At the GGA-PBEsol level, InGaNSb [P3m1] shows a volume of the unit cell of 85.27 Å³ and a number of atoms in the cell of 4.

According to HSE, D0a MoNi$_{3}$ has a cell volume of 91.41 Å³, a number of formula units Z of 2 and a volume per atom of 11.43 Å³.

According to r²SCAN, Na$_{3}$AlNb$_{2}$O$_{6}$ [R$\bar{3}$m] has a conventional cell volume (hexagonal axes, 36 atoms) of 375.1 Å³ and a volume per atom of 10.42 Å³.

According to LDA, hexagonal diamond silicon [P6$_{3}$/mmc] has a cell volume (4 atoms) of 78.22 Å³.

According to r²SCAN, lanthanum niobate [I4$_{1}$/amd] has a unit-cell volume (24 atoms) of 396.5 Å³ and a volume per atom of 16.52 Å³.

According to r²SCAN, CaGaGe [P6$_{3}$/mmc] has a unit cell volume (12 atoms) of 265.4 Å³.

According to GGA-PBE, VReB2 [P21/c] has a volume of the unit cell of 153.1 Å³ and a number of atoms in the cell of 16.

According to rev-vdW-DF2, WSeTe [P-3m1] has a conventional cell volume (Z = 2) of 137.8 Å³.

At the PET-MAD-S 1.6 (machine-learned potential) level, Ga2BAs2Sb [Imm2] shows a cell volume V of 252.2 Å³ and a number of atoms in the cell of 12.

At the HSEsol level, HgAlBSnO$_{6}$ [R3] shows a volume of the conventional unit cell (hexagonal axes) of 346.7 Å³, a number of atoms in the cell of 30 and a volume per atom of 11.56 Å³.

According to GGA-PBEsol, CrMn$_{3}$Te$_{4}$ [P$\bar{3}$m1] (remark: not the ground state) has a unit cell volume of 166.1 Å³ and a number of atoms in the cell of 8.

According to PET-OMAD-S (machine-learned potential), CsCl [R-3m] has a unit cell volume (hexagonal axes, 6 atoms) of 201.2 Å³.

At the r²SCAN level, SrAu$_{3}$Ga$_{2}$ [C2/m] shows a cell volume V (Z = 6) of 746.6 Å³.

According to MACE-MPA-0+D3(BJ) (machine-learned potential), MgAl$_{2}$Se$_{4}$ [I$\bar{4}$2m] has a unit cell volume of 342.3 Å³, a number of atoms in the cell of 14 and a volume per atom of 24.45 Å³.

According to r²SCAN, cadmium disulfate [P2$_{1}$] has a unit cell volume of 302.8 Å³ and a number of formula units Z of 2.

According to r²SCAN, Ti$_{3}$PbC$_{2}$ [P6$_{3}$/mmc] has a cell volume V of 164.2 Å³ and a number of formula units Z of 2.

According to r²SCAN, K$_{2}$Cu$_{3}$CoO$_{6}$ [R$\bar{3}$m] has a unit cell volume (hexagonal axes, Z = 3) of 522.7 Å³.

At the r²SCAN level, Be$_{3}$AlN$_{3}$ [R$\bar{3}$] shows a unit cell volume (hexagonal axes, Z = 6) of 305.8 Å³.

According to r²SCAN, NaCaSbTe$_{3}$ [Imm2] has a volume of the conventional unit cell of 382.2 Å³ and a number of atoms in the cell of 12.

According to r2SCAN+rVV10, NaTlRe2O8 [P-3m1] has a cell volume (12 atoms) of 225.1 Å³.

At the GGA-PBE level, Cd2AsBr [P3m1] shows a unit cell volume of 132.3 Å³ and a number of atoms in the cell of 4.

According to HSE, Cu3O2F2 [P21/c] has a unit cell volume (Z = 2) of 163.1 Å³ and a volume per atom of 11.65 Å³.

According to GGA-PBEsol, Ti$_{4}$N [Pm$\bar{3}$m] has a volume of the conventional unit cell (Z = 1) of 69.96 Å³ and a volume per atom of 13.99 Å³.

At the GGA-PBEsol level, Au$_{2}$ZnCl$_{4}$ [I$\bar{4}$] shows a unit cell volume (Z = 2) of 339.5 Å³.